- Ga3InAg4La2 [P-4m2, No. 115]: r2SCAN volume of the conventional unit cell (10 atoms) 219.4 Å³, volume per atom 21.94 Å³